Simulation summary

HSE06 run on Li₂CrV(P₂O₇)₂ (P1) finished: calculated minimum direct energy gap = 3.44 eV
a learned potential run on amorphous Sc₂O₃-doped SiO₂ (14.9 mol% Sc₂O₃) finished: specific mass = 2.490 g/cm^3, atomic number density ρ0 = 68.979 atoms/nm³, average coordination number of the cations = 4.356
PET-OMat-S (machine-learned potential) run on Zr₂TiNi₄Si₄ (Imm2) finished: atomic volume = 13.9 Å³/atom
r²SCAN+U run on Ca₂Co₃O₈ (P-1) finished: elastic modulus c45 = -0.8 GPa, elastic modulus c46 = 17.5 GPa, elastic modulus c56 = 4.1 GPa